At the DFT (r2SCAN) level, YbRuIrSi2 (space group I-4m2) shows a magnetic moment of 0.06 μ_B/atom.
At the r2SCAN+rVV10 level, CdIn<sub>4</sub>Sb<sub>4</sub>S (space group R3m) shows a magnetic moment of 0.00 μ_B/atom.
At the HSE06+D3 level, BePo (space group F-43m) shows a magnetic moment of 0.00 μ_B/atom.
According to DFT (r2SCAN), Fe<sub>3</sub>Se<sub>3</sub>S (space group R-3m) has a magnetic moment of 1.37 μ_B/atom.
At the WC level, D03-ordered triiron aluminide (biaxial ε<sub>∥</sub> = -1%, (111) plane) shows a magnetic moment of 1.47 μ_B/atom. In experiments on unstrained Fe3Al (Fm-3m), the saturation moment per atom is 1.3 μB.
At the DFT (r2SCAN) level, Ce<sub>3</sub>CuS<sub>6</sub> (space group Cmc2<sub>1</sub>) shows a magnetic moment of 0.00 μ_B/atom.
At the DFT (r2SCAN) level, W2Ni5Pt5 (space group C2/m) shows a magnetic moment of 0.00 μ_B/atom.
At the DFT (r2SCAN) level, LuTi<sub>2</sub>Ga<sub>4</sub> (space group I4/mmm) shows a magnetic moment of 0.00 μ_B/atom.